Within GGA-PBEsol, rock-salt HfN (Fm-3m) (+0.8% uniaxial strain parallel to [110]) (remark: without LO-TO splitting) is found to have a highest phonon wavenumber at q = 0 (without LO–TO splitting) of 506 cm⁻¹.
Within GGA-PBEsol, Ti2MoCN2 (I4mm) is found to have a lowest optical-branch frequency at the BZ center (negative for an imaginary mode) of 148.9 cm⁻¹.
ordered Ta0.5Nb0.5OCl2 (Cm) was studied in HSE06, where its computed E_g (direct) equals 1.83 eV.
A neutral P vacancy (site 5 of 8) in In2GaAlP4 (Cm) (32-atom cell) was studied in LDA (remark: doubtful), where its net spin magnetisation per cell equals 0.002 Bohr magnetons and its largest on-site spin moment equals 0.000 Bohr magnetons.
Na2HgGeO4 (I-4) was studied in r²SCAN, where its Fröhlich α_e equals 2.04, its E_b of the large electron polaron equals 92.2 meV, its Fröhlich α_h equals 7.63, its mean LO-phonon energy E_LO equals 44 meV, its ε_∞ (polaron model input) equals 3.50 and its static dielectric constant ε_0 in the Fröhlich polaron model equals 9.0.
Within r²SCAN, NbRuP (Pnma) is found to have a formation energy from the elements of -0.93 eV/atom.
Within GGA-PBEsol, cubic perovskite LaAlO3 (remark: doubtful) is found to have a direction-averaged hole mass m_h (harmonic mean) of 0.883 m₀.
Li3TlCl6 (C2/m) was studied in r2SCAN+rVV10, where its lowest optical phonon frequency equals 68 cm⁻¹, its maximum zone-center phonon frequency with LO-TO splitting equals 361 cm⁻¹, its summed width of the hyperbolic frequency windows equals 138 cm⁻¹ and its lowest polar transverse optical phonon frequency ω_TO equals 68 cm⁻¹.
LaOBr (P4/nmm) was studied in r²SCAN, where its high-frequency dielectric constant equals 4.30, its frequency of the lowest Γ-point optical mode equals 90 cm⁻¹, its maximum zone-center phonon frequency with LO-TO splitting equals 528 cm⁻¹ and its minimum principal static dielectric constant ε_s,min equals 10.72.
Ni4O5 (I4/m) was studied in r²SCAN, where its volumetric mass density equals 6.11 g/cm3, its formation energy with respect to competing phases equals 100 meV atom⁻¹, its atomisation energy per atom equals 4.68 eV/atom and its density of states at the Fermi level equals 0.44 per eV per atom.
K3Ta3O6(BO3)2 (P-62m) was studied in r²SCAN, where its high-frequency dielectric constant equals 3.87, its frequency of the lowest Γ-point optical mode equals 52 cm⁻¹, its maximum zone-center phonon frequency with LO-TO splitting equals 1417 cm⁻¹ and its average frequency ω_avg of the polar lattice vibrations equals 118 cm⁻¹.
Within r2SCAN+rVV10, Tl4Pb3Te2Se3 (R-3m) is found to have a formation energy from the elements of -0.47 eV/atom.
Within PET-OMAD-S (machine-learned potential), SrZn5 (P6/mmm) is found to have a bulk modulus K of 63 GPa.
TlNbF6 (R-3) was studied in HSE06, where its computed E_g (direct) equals 4.98 eV.
cristobalite-type BPO4 (I-4) was studied in LDA, where its computed direct band gap equals 7.783 eV.
Within GGA-PBEsol, rutile HfO2 (P42/mnm) (+2% uniaxial strain along [110]) is found to have an electron effective mass m* of 0.71 m₀.